Crystal & Symmetry & System & Functional & Remark & Result \\
\hline
LaPdAuSn$_{2}$ (010) surface & P2$_{1}$/m, No. 11 & 6.9 Å film & PBEsol & doubtful & electronic DOS in a window of about ±0.2 eV centered on the Fermi energy 0.659 states/eV per atom \\
MnFe$_{4}$ & I4/m, No. 87 & - & r²SCAN & - & bulk elastic modulus 147 GPa \\
RbLuZnF$_{6}$ & Pnma, No. 62 & - & PBE0 & - & static dielectric constant 9 \\
CePaO$_{4}$ & R$\bar{3}$m, No. 166 & - & r²SCAN & - & m$_{h}$ (∥ ab) 16 mₑ \\